When Ir2VO6 [P4_2/mnm] is calculated with r²SCAN, the conventional cell volume is 186.7 Å³, the number of formula units Z is 2 and the volume per atom is 10.37 Å³.
When SnMg3O4 [P-4m2] is calculated with optB88-vdW, the cell volume V is 113.5 Å³, the number of atoms in the cell is 8 and the volume per atom is 14.19 Å³.
When Ti2V2C3N [R-3m] is calculated with PET-MAD-S 1.6 (machine-learned potential), the unit cell volume (hexagonal axes, Z = 3) is 225.8 Å³.
When ordered Si0.25Ge1.75Mo [Pm] is calculated with r²SCAN, the conventional cell volume is 186.5 Å³ and the number of atoms in the cell is 12.
When CeRhNiSnSb [P4/nmm] is calculated with GGA-PBEsol, the unit cell volume (10 atoms) is 194.9 Å³.
When GaAlS3 [Cc] is calculated with r2SCAN+rVV10, the volume of the unit cell is 429.0 Å³ and the number of formula units Z is 4.
We ran r²SCAN on K2CaTiSe4 [P2/m] and found that its volume of the unit cell (Z = 1) is 215.0 Å³ and its volume per atom is 26.88 Å³.
We ran r²SCAN on SrTl2In [P4/mmm] and found that its cell volume V is 118.4 Å³ and its number of atoms in the cell is 4.
When Ga3AlSb3N [Pmm2] is calculated with r2SCAN+SOC, the cell volume V (8 atoms) is 184.3 Å³.
We ran GFN1-xTB (tight binding) on zinc-blende Sn0.5Ge0.5 and found that its unit cell volume (8 atoms) is 226.2 Å³.
We ran HSE06+D3(BJ) on HfPbSe3Te [P3m1] and found that its conventional cell volume is 155.9 Å³, its number of formula units Z is 1 and its volume per atom is 25.98 Å³.
When rock-salt ZrN [Fm-3m] is calculated with GGA-PBE, the volume of the unit cell (Z = 4) is 96.36 Å³.
We ran vdW-DF3-opt2 on Cs2NaIrCl6 [Fm-3m] and found that its cell volume is 1067 Å³ and its number of formula units Z is 4.
We ran r²SCAN on PbGeO4 [Cmmm] and found that its volume of the conventional unit cell is 138.8 Å³ and its number of formula units Z is 2.
When AlAu [R-3m] is calculated with GGA-PBE, the cell volume V (hexagonal axes) is 104.6 Å³ and the number of formula units Z is 3.
We ran GGA-PBEsol on Hg2GePbP4 [I-4] and found that its unit cell volume is 390.2 Å³ and its number of atoms in the cell is 16.